Simulation summary

Pt2RbSe3 (R-3m) by PET-OMat-S (machine-learned potential) -> cell volume V (hexagonal axes) 1018 Å³, number of formula units Z 6, volume per atom 28.27 Å³
Y2FePt3Si4 (P-4m2) by HSE06 -> cell volume V 164.1 Å³, number of atoms in the cell 10, volume per atom 16.41 Å³
HgZn6Se7 (R3m) by r²SCAN+SOC -> cell volume V (hexagonal axes) 990.4 Å³, number of atoms in the cell 42
SnPb2MgTe2S2 (P2/m) by r²SCAN+rVV10 -> cell volume V 222.6 Å³, number of atoms in the cell 8, volume per atom 27.83 Å³
HgLiRbF6 (P312) by PET-MAD-S 1.6 (machine-learned potential) -> cell volume V 156.4 Å³, number of formula units Z 1
GaCdRh2 (P4/mmm) by r2SCAN -> cell volume V 59.40 Å³, number of formula units Z 1, volume per atom 14.85 Å³
L21 InPd2Sc by r2SCAN -> cell volume V 278.6 Å³, number of atoms in the cell 16, volume per atom 17.41 Å³
IrCs2ClBr5 (I4mm) by r2SCAN -> cell volume V 609.8 Å³, number of atoms in the cell 18